Computed values

* Sr2Hf7O16 [R-3]: GW (G0W0@r2SCAN) calculated direct gap Eg^dir 6.90 eV, QP renormalization factor Z_VBM 0.77, Z_CBM 0.84, calculated E_gap with SO coupling 6.68 eV, calculated lowest direct energy gap with spin–orbit effects 6.89 eV